rhombohedral Au6As2O6SeS [R3, rhombohedral]; rMS-RPBEl; volume of the unit cell (hexagonal axes) 993.5 Å³; number of formula units Z 3
B2 NiGa [Pm-3m]; PET-OMat (a learned potential that was trained on PBE), at its own relaxed structure and not DFT's; volume of the unit cell 24.70 Å³; number of atoms in the cell 2; volume per atom 12.35 Å³
hexagonal titanium molybdenum silicide TiMoSi [P-62m, hexagonal]; PBEsol; volume of the unit cell (9 atoms) 132.7 Å³
tetragonal BaCaAg2Te2F2 [P4mm, tetragonal]; HSE06; volume of the unit cell 185.3 Å³; number of formula units Z 1